{"compound": "tetragonal InAl2N3", "space_group": "I-4m2", "system": "(001) biaxial strain, ε∥ = -4.5%, ε⊥ = 0", "method": "DFT (PBEsol)", "remark": "doubtful", "reciprocal of the direction-averaged inverse hole effective mass [m_e]": 0.563}
{"compound": "trigonal YScInN3", "space_group": "P3m1", "system": "shear strain of +2.4% between the [11-20] and [0001] directions", "method": "DFT (PBE)", "remark": "doubtful", "reciprocal of the direction-averaged inverse hole effective mass [m_e]": 0.524}